Simulation summary

crystal	space group	method	volume [Å³/atom]
Ra2NpS6	P42/nmc	r2SCAN+rVV10	27